Simulation summary

rhombohedral LuScCS (space group R3m, #160) by MS-PBEl => conventional cell volume (hexagonal axes, 12 atoms) 197.8 Å³
hexagonal Na4Au3 (space group P6/mmm, #191) by r2SCAN meta-GGA => conventional cell volume (7 atoms) 152.0 Å³
monoclinic Sn3Si3Ge2 (space group Cm, #8) by r2SCAN meta-GGA => conventional cell volume 417.0 Å³, number of formula units Z 2
ferberite (iron(II) tungstate) (space group P2/c, #13) by revTPSS => conventional cell volume 131.9 Å³, number of formula units Z 2
rhombohedral TiHfCN (space group R3m, #160) by GGA-PBEsol => conventional cell volume (hexagonal axes, Z = 3) 129.0 Å³
monoclinic Ba2SbBSe5 (space group C2, #5) by r²SCAN+rVV10 => conventional cell volume (36 atoms) 1133 Å³
tetragonal Sr3Ge2O7 (space group I4/mmm, #139) by r2SCAN meta-GGA => conventional cell volume (Z = 2) 291.4 Å³
tetragonal RuCoSi2 (space group P4/mmm, #123) by GGA-PBE => conventional cell volume 46.94 Å³, number of formula units Z 1